First-principles data

HoAgTe2 in P-42_1m
functional: r2SCAN and r2SCAN+rVV10
remark: signs depend on the cell's orientation
ionic part of the EO coefficient r41: 1.03 pm/V
ionic part of the EO coefficient r63: 0.15 pm/V

Al2SnO4 in Ama2
functional: DFT-r2SCAN
remark: signs depend on the cell's orientation
ionic part of the EO coefficient r51: 3.56 pm/V
ionic part of the EO coefficient r13: 2.38 pm/V
ionic part of the EO coefficient r23: 2.18 pm/V
ionic part of the EO coefficient r42: 0.97 pm/V
ionic part of the EO coefficient r33: -0.22 pm/V

Ba2ZnHfS5 in Cmc2_1
functional: r2SCAN and r2SCAN+rVV10
remark: signs depend on the cell's orientation
ionic part of the EO coefficient r51: 1.22 pm/V
ionic part of the EO coefficient r13: 0.86 pm/V
ionic part of the EO coefficient r33: -0.32 pm/V
ionic part of the EO coefficient r23: -0.22 pm/V
ionic part of the EO coefficient r42: 0.37 pm/V

wurtzite boron phosphide
functional: DFT-r2SCAN
remark: signs depend on the cell's orientation
ionic part of the EO coefficient r13: 0.05 pm/V
ionic part of the EO coefficient r51: 0.07 pm/V
ionic part of the EO coefficient r33: -0.22 pm/V

Na5Er4Si4O16F in I-4
functional: DFT-r2SCAN
remark: signs depend on the cell's orientation
ionic part of the EO coefficient r63: 0.21 pm/V
ionic part of the EO coefficient r41: 0.20 pm/V
ionic part of the EO coefficient r51: -0.02 pm/V

K3VO2(SO4)2 in P2_1
functional: DFT-r2SCAN
remark: signs depend on the cell's orientation
ionic part of the EO coefficient r22: -0.91 pm/V
ionic part of the EO coefficient r32: 0.46 pm/V
ionic part of the EO coefficient r41: 0.68 pm/V
ionic part of the EO coefficient r63: -0.06 pm/V
ionic part of the EO coefficient r43: 0.28 pm/V
ionic part of the EO coefficient r52: 0.02 pm/V

ordered Mg0.25Hg0.25Cd0.5Se in I-42m
functional: r2SCAN and r2SCAN+rVV10
remark: signs depend on the cell's orientation
ionic part of the EO coefficient r63: -3.57 pm/V
ionic part of the EO coefficient r41: -1.67 pm/V

Ba2SnOF6 in Cc
functional: DFT-r2SCAN
remark: signs depend on the cell's orientation
ionic part of the EO coefficient r31: 0.74 pm/V
ionic part of the EO coefficient r62: -0.52 pm/V
ionic part of the EO coefficient r21: -0.43 pm/V
ionic part of the EO coefficient r23: 0.34 pm/V
ionic part of the EO coefficient r33: 0.41 pm/V
ionic part of the EO coefficient r51: -0.34 pm/V

barium tetragermanate-type BaSi4O9 in P321
functional: DFT-r2SCAN
remark: signs depend on the cell's orientation
ionic part of the EO coefficient r11: 0.69 pm/V
ionic part of the EO coefficient r41: -0.07 pm/V

BaAu2SiSeS3 in P1
functional: r2SCAN and r2SCAN+rVV10
remark: signs depend on the cell's orientation
ionic part of the EO coefficient r31: -5.21 pm/V
ionic part of the EO coefficient r21: 4.55 pm/V
ionic part of the EO coefficient r53: -0.51 pm/V
ionic part of the EO coefficient r62: 0.38 pm/V
ionic part of the EO coefficient r33: 0.15 pm/V
ionic part of the EO coefficient r32: 0.28 pm/V

Zr6O11 in Pmm2
functional: DFT-r2SCAN
remark: signs depend on the cell's orientation
ionic part of the EO coefficient r51: 9.24 pm/V
ionic part of the EO coefficient r42: 7.39 pm/V
ionic part of the EO coefficient r23: -0.17 pm/V
ionic part of the EO coefficient r13: -0.53 pm/V
ionic part of the EO coefficient r33: -1.27 pm/V

ABW-type LiZnPO4·H2O
functional: DFT-r2SCAN
remark: signs depend on the cell's orientation
ionic part of the EO coefficient r42: 0.61 pm/V
ionic part of the EO coefficient r23: 0.55 pm/V
ionic part of the EO coefficient r13: 0.36 pm/V
ionic part of the EO coefficient r33: 0.05 pm/V
ionic part of the EO coefficient r51: 0.21 pm/V

BaCu2SnSeS3 in P1
functional: r2SCAN and r2SCAN+rVV10
remark: signs depend on the cell's orientation
ionic part of the EO coefficient r22: 1.28 pm/V
ionic part of the EO coefficient r43: -0.76 pm/V
ionic part of the EO coefficient r32: -1.64 pm/V
ionic part of the EO coefficient r11: -1.00 pm/V
ionic part of the EO coefficient r21: 0.12 pm/V
ionic part of the EO coefficient r62: 0.72 pm/V

SnB2O3F2 in P31m
functional: DFT-r2SCAN
remark: signs depend on the cell's orientation
ionic part of the EO coefficient r33: 5.30 pm/V
ionic part of the EO coefficient r51: 2.21 pm/V
ionic part of the EO coefficient r13: 1.84 pm/V
ionic part of the EO coefficient r11: 0.91 pm/V

ordered Al2CSe0.5S0.5 in I-4
functional: DFT-r2SCAN
remark: signs depend on the cell's orientation
ionic part of the EO coefficient r63: -0.25 pm/V
ionic part of the EO coefficient r41: -0.33 pm/V
ionic part of the EO coefficient r13: 0.10 pm/V
ionic part of the EO coefficient r51: 0.10 pm/V

Sr2LaF7 in P3m1
functional: DFT-r2SCAN
remark: signs depend on the cell's orientation
ionic part of the EO coefficient r22: -1.19 pm/V
ionic part of the EO coefficient r33: -0.56 pm/V
ionic part of the EO coefficient r13: -0.24 pm/V
ionic part of the EO coefficient r51: 0.06 pm/V

barium tritelluride in P-42_1m
functional: r2SCAN and r2SCAN+rVV10
remark: signs depend on the cell's orientation
ionic part of the EO coefficient r63: 4.17 pm/V
ionic part of the EO coefficient r41: 0.38 pm/V

sulfur in P3_221
functional: r2SCAN and r2SCAN+rVV10
remark: signs depend on the cell's orientation
ionic part of the EO coefficient r11: -0.18 pm/V
ionic part of the EO coefficient r41: -0.06 pm/V

Mg3Al14O24 in Cm
functional: DFT-r2SCAN
remark: signs depend on the cell's orientation
ionic part of the EO coefficient r13: 0.10 pm/V
ionic part of the EO coefficient r33: 0.07 pm/V
ionic part of the EO coefficient r53: 0.04 pm/V
ionic part of the EO coefficient r31: 0.03 pm/V
ionic part of the EO coefficient r42: -0.01 pm/V
ionic part of the EO coefficient r11: -0.03 pm/V

MgZnO2 in I-42d
functional: DFT-r2SCAN
remark: signs depend on the cell's orientation
ionic part of the EO coefficient r63: 0.80 pm/V
ionic part of the EO coefficient r41: 0.73 pm/V

HgBeS2 in Pna2_1
functional: DFT-r2SCAN
remark: signs depend on the cell's orientation
ionic part of the EO coefficient r33: 2.67 pm/V
ionic part of the EO coefficient r23: -2.71 pm/V
ionic part of the EO coefficient r42: -1.04 pm/V
ionic part of the EO coefficient r51: -1.73 pm/V
ionic part of the EO coefficient r13: -0.57 pm/V

ordered AgAlSe0.5S1.5 in C2
functional: DFT-r2SCAN
remark: signs depend on the cell's orientation
ionic part of the EO coefficient r32: 1.04 pm/V
ionic part of the EO coefficient r43: 0.91 pm/V
ionic part of the EO coefficient r12: -0.96 pm/V
ionic part of the EO coefficient r52: 0.70 pm/V
ionic part of the EO coefficient r41: 0.65 pm/V
ionic part of the EO coefficient r61: -0.76 pm/V

Zr3GeO8 in I-42m
functional: DFT-r2SCAN
remark: signs depend on the cell's orientation
ionic part of the EO coefficient r41: -1.94 pm/V
ionic part of the EO coefficient r63: -0.91 pm/V

La2Al2GeS8 in Cmc2_1
functional: DFT-r2SCAN
remark: signs depend on the cell's orientation
ionic part of the EO coefficient r33: -0.78 pm/V
ionic part of the EO coefficient r13: 1.16 pm/V
ionic part of the EO coefficient r42: 0.84 pm/V
ionic part of the EO coefficient r23: 0.76 pm/V
ionic part of the EO coefficient r51: 0.34 pm/V